When orthorhombic ordered Hf0.5Zr1.5Ni [Fmm2] is calculated with DFT-r2SCAN, the quadrupole coupling size (Ni) is 5.20 MHz and the highest NQR line (Ni) is 2.92 MHz.
We ran r2SCAN+rVV10 on orthorhombic GaScCs2Se4 [Fddd] and found that its quadrupole coupling size (Sc) is 5.30 MHz, its highest NQR line (Sc) is 1.05 MHz, its field gradient Vzz (Ga) is -2.20 ×10²¹ V/m², its field gradient's asymmetry (Ga) is 0.16, its quadrupole coupling size (Ga) is 9.11 MHz and its highest NQR line (Ga) is 4.57 MHz.
When orthorhombic ZrAsS [Immm] is calculated with DFT-r2SCAN, the quadrupole coupling size (As) is 147 MHz, the highest NQR line (As) is 75.6 MHz, the field gradient Vzz (S) is -1.56 ×10²¹ V/m², the field gradient's asymmetry (S) is 0.05, the quadrupole coupling size (S) is 2.62 MHz and the highest NQR line (S) is 1.31 MHz.
We ran r2SCAN+rVV10 on monoclinic ScLiRbBr5 [C2/c] and found that its quadrupole coupling size (Li) is 0.032 MHz, its highest NQR line (Li) is 0.017 MHz, its field gradient Vzz (Sc) is 1.27 ×10²¹ V/m², its field gradient's asymmetry (Sc) is 0.46, its quadrupole coupling size (Sc) is 6.73 MHz and its highest NQR line (Sc) is 1.41 MHz.
When CsNaSb2 [Pnma] is calculated with r2SCAN+rVV10, the quadrupole coupling size (Na) is 0.893 MHz and the highest NQR line (Na) is 0.483 MHz.
We ran r2SCAN+rVV10 on orthorhombic MnEuBaS3 [Cmcm] and found that its quadrupole coupling size (Eu) is 63.1 MHz, its highest NQR line (Eu) is 18.8 MHz, its field gradient Vzz (Mn) is -3.55 ×10²¹ V/m², its field gradient's asymmetry (Mn) is 0.41, its quadrupole coupling size (Mn) is 28.3 MHz and its highest NQR line (Mn) is 8.23 MHz.
We ran DFT-r2SCAN on BaScPt2Ga2 [P-3m1] and found that its quadrupole coupling size (Sc) is 4.78 MHz, its highest NQR line (Sc) is 1.02 MHz, its field gradient Vzz (Ga) is 12.0 ×10²¹ V/m², its field gradient's asymmetry (Ga) is 0.00, its quadrupole coupling size (Ga) is 49.4 MHz and its highest NQR line (Ga) is 24.7 MHz.
We ran DFT-r2SCAN on monoclinic Zn2Rb2Cs4O5 [C2/m] and found that its quadrupole coupling size (Zn) is 58.8 MHz and its highest NQR line (Zn) is 17.5 MHz.